| Formula | Space group | Method | Bulk modulus B_0 [GPa] |
|---|---|---|---|
| NiAlF6 | C2/m | rVV10 | 52 |